Task: estimate the PBEsol result for the NiNbAs(111) surface (Pnma) (non-spin-polarized).
Answer: WF 4.3 eV

Q: What does r2SCAN give for the (100) surface of Sr7Os4O19 (C2/m) (ending in 2 O over Sr)?
A: The WF is 4.4 eV.

Task: estimate the r2SCAN+rVV10 result for the (010) surface of V9Cu (Cmmm) (4.0 Å film).
Answer: WF 4.5 eV

Q: What does r2SCAN give for the Ta₄C₂N(10-17) surface (R-3m)?
A: The WF is 3.7 eV.

Q: What does HSE06 give for the (311) surface of RhCo3 (Pm-3m) (4.3 Å film)?
A: The WF is 4.4 eV.

Task: estimate the TM result for the (001) surface of PtSbAs (P21/c) (12.5 Å film).
Answer: WF 4.8 eV

Task: estimate the r2SCAN result for the palladium(II) selenide(100) surface (P4₂/m).
Answer: WF 5.3 eV

Task: estimate the r2SCAN result for the RhOs₃SrB₄(110) surface (P-1).
Answer: WF 2.7 eV

Task: estimate the r2SCAN result for the Ga₂Zr₄S(101) surface (Pbam).
Answer: WF 3.3 eV

Task: estimate the r2SCAN result for the AlCoFe(11-20) surface (P3m1) (outermost layer AlCoFe, subsurface AlCoFe).
Answer: WF 4.7 eV

Task: estimate the MS-PBEl result for the AlB2-type yttrium disilicide(10-11) surface (film thickness 10.4 Å).
Answer: WF 3.9 eV
When YSi2 (phase not stated) is measured, the work function is 3 eV.

Task: estimate the r2SCAN result for the CrB-type vanadium monoboride(010) surface (Cmcm) (outermost layer V, subsurface B).
Answer: WF 3.8 eV